Computed values

We ran HISS on a Zr4TaN4(001) slab [I4/m] (6.9 Å thick film) and found that its calculated band gap is 0.00 eV.